{"compound": "Sr₂FePtO₆", "space_group": "P2₁/c", "system": "at T = 600 K", "method": "r2SCAN+U", "cubic forces at classical thermal displacements percent of harmonic": 23, "four phonon percent of heat carrying phonons scattering": 24, "tunnelling percent of conductivity": 37}
{"compound": "BaNiSn₂", "space_group": "Cmmm", "method": "DFT (r2SCAN)", "colour CIELAB (L*)": 72, "colour CIELAB (a*)": 0.00, "colour CIELAB (b*)": 7, "colour CIELAB (C*)": 7}
{"compound": "LiCaYBr₆", "space_group": "P-31c", "system": "calcium-on-lithium antisite, in the growth regime where the defect forms most readily", "method": "r2SCAN+rVV10 with HSE06 band edges", "remark": "further charges may be stable", "formation energy with Fermi level at valence band top (charge +1) [eV]": -3.52, "formation energy with Fermi level at valence band top (charge 0) [eV]": 0.65, "formation energy with Fermi level at valence band top (charge -1) [eV]": 6.13}
{"compound": "Cs2FeCrS4", "space_group": "Fddd", "method": "r2SCAN+rVV10", "hole mass (along a) [m_e]": 1.2}